Calculated properties

- Pr3Ni2B2N3 (I4/mmm): DFT-r2SCAN unit cell volume (Z = 2) 273.6 Å³, volume per atom 13.68 Å³
- GdO2 (Fm-3m, No. 225): DFT-r2SCAN unit cell volume (Z = 4) 161.7 Å³
- Li2AlGaO4 (Pc, No. 7): DFT-r2SCAN unit cell volume 166.3 Å³, number of formula units Z 2
- In3SbP2 (I-4m2, No. 119): DFT-PBE unit cell volume (Z = 2) 355.6 Å³
- GeO2 (I41/amd, No. 141): DFT-PBE unit cell volume (12 atoms) 130.4 Å³, volume per atom 10.87 Å³
- In5SnBi3Te (P1): DFT-r2SCAN unit cell volume 377.7 Å³, number of formula units Z 1
- antifluorite K2Se: PET-OMat-S (machine-learned potential) unit cell volume 466.7 Å³, number of atoms in the cell 12, volume per atom 38.89 Å³
- SrCrF4 (I4/mcm, No. 140): r2SCAN+U unit cell volume (Z = 4) 351.8 Å³, volume per atom 14.66 Å³
- Al2PAs (P-4m2, No. 115): PET-OMAD-S (machine-learned potential) unit cell volume 86.50 Å³, number of formula units Z 1, volume per atom 21.63 Å³
- C8H24AsInSi2 (P-1, No. 2): r2SCAN+rVV10 unit cell volume 723.6 Å³, number of atoms in the cell 72
- Sr3V2O8 (R-3m, No. 166): DFT-PBEsol unit cell volume (hexagonal axes) 538.6 Å³, number of atoms in the cell 39
- sulvanite-type Cu3NbS4: DFT-r2SCAN unit cell volume 165.0 Å³, number of formula units Z 1
- ordered Zr0.25Ti0.75O2 (Cmmm, No. 65): GFN1-xTB (tight binding) unit cell volume 234.4 Å³, number of atoms in the cell 24, volume per atom 9.768 Å³
- ordered PbS0.5Se0.5 (Amm2, No. 38): rev-vdW-DF2 unit cell volume 219.2 Å³, number of atoms in the cell 8
- NaCl-type YbS: DFT-PBE (remark: doubtful) unit cell volume (Z = 4) 173.9 Å³
- NaCuSe2 (I-4m2, No. 119): DFT-HSE06 unit cell volume (8 atoms) 173.4 Å³
- MnCoNi10 (C2/m, No. 12): DFT-HSE06 unit cell volume (24 atoms) 272.4 Å³
- La2ScGaO6 (P21/c, No. 14): DFT-HSE06 unit cell volume (20 atoms) 250.4 Å³, volume per atom 12.52 Å³
- Ni2In-type CaH2 (P63/mmc, No. 194): DFT-r2SCAN unit cell volume (Z = 2) 66.66 Å³
- NaSr2InI4Br2 (P1, No. 1): DFT-r2SCAN unit cell volume 424.4 Å³, number of formula units Z 1
- Sc2InAlN4 (P4/mmm): DFT-PBEsol unit cell volume 87.91 Å³, number of atoms in the cell 8, volume per atom 10.99 Å³
- HgIn2O4 (Fd-3m): MACE-MPA-0 (machine-learned potential) unit cell volume (56 atoms) 835.9 Å³
- Pd6Zn3In (P21/m, No. 11): DFT-r2SCAN unit cell volume 296.2 Å³, number of formula units Z 2
- SnHgSeTe (P-6m2, No. 187): optB88-vdW unit cell volume 308.6 Å³, number of formula units Z 2
- Al3BP4 (Cm, No. 8): rev-vdW-DF2 unit cell volume (16 atoms) 291.9 Å³
- α-ThSi2-type LaSi2: DFT (LDA) unit cell volume 250.0 Å³, number of formula units Z 4
- ZrTiZn4 (F-43m, No. 216): DFT-r2SCAN unit cell volume 376.7 Å³, number of formula units Z 4
- InGaAs2 (Cmmm, No. 65): PET-OMat-S+D3(BJ) (machine-learned potential) unit cell volume 434.4 Å³, number of formula units Z 4, volume per atom 27.15 Å³
- Ti2NbGe2 (P4/mbm): DFT-HSE06 unit cell volume 159.6 Å³, number of formula units Z 2, volume per atom 15.96 Å³
- AlInP2 (P4/mmm): rVV10 unit cell volume (4 atoms) 78.02 Å³
- MgRh14Ir (P4/mmm, No. 123): DFT-r2SCAN unit cell volume 221.4 Å³, number of atoms in the cell 16
- TiNb4S9 (P63/mmc): DFT (LDA) unit cell volume (Z = 4) 1002 Å³